- rock-salt zirconium(IV) carbide, P = 1.5 GPa: DFT-LDA computed band gap 0.00 eV
- Cu2CdHfTe4 (P-42m, no. 111): r2SCAN+rVV10 computed band gap 1.69 eV
- K3Ni2P2 (C2/m, no. 12): r2SCAN+rVV10 computed band gap 0.00 eV
- AgBiCdSe3 (Cmcm, no. 63): DFT (r2SCAN) computed band gap 0.00 eV